Simulation summary

According to r²SCAN+U with independent particles and HSE06's gap, where absorption reaches 1 per μm, orthorhombic YMnO3 [Pnma] (gap: HSE06, wavelength: 589, thickness: 500) (remark: 0.77 eV above the gap) has a threshold energy hν for an absorption coefficient of 1 per micron of 2.68 eV.
At the r²SCAN with independent particles and G0W0's gap, where absorption reaches 1 per μm level, SnS [Pnma] (remark: by direct transitions alone, 0.24 eV above the indirect gap) shows a threshold energy hν for an absorption coefficient of 1 per micron of 1.31 eV.
At the r²SCAN+rVV10 with independent particles and HSE06's gap, where absorption reaches 1 per μm level, Tl3TaS4 [I-43m] (gap: HSE06, wavelength: 589, thickness: 500) (remark: by direct transitions alone, 0.20 eV above the indirect gap) shows a threshold energy hν for an absorption coefficient of 1 per micron of 3.43 eV.
At the r²SCAN+rVV10 with independent particles and r²SCAN+rVV10's gap, where absorption reaches 1 per μm level, CsYZnTe3 [Cmcm] (gap: own, wavelength: 2000, thickness: 500) shows a threshold energy hν for an absorption coefficient of 1 per micron of 1.94 eV.